| Formula | Space group | Method | Result |
|---|---|---|---|
| Sn3Se4 | C2/m | MACE-MPA-0 (machine-learned potential) | conventional cell volume (14 atoms) 409.5 Å³ |
| HfTiGe2O8 | I-4 | r2SCAN | conventional cell volume 237.0 Å³; number of atoms in the cell 24; volume per atom 9.875 Å³ |
| PdHfSi | Pnma | AM05 | conventional cell volume (Z = 4) 188.8 Å³; volume per atom 15.73 Å³ |
| Bi2RuKO6 | R3 | PBEsol | conventional cell volume (hexagonal axes) 450.4 Å³; number of atoms in the cell 30 |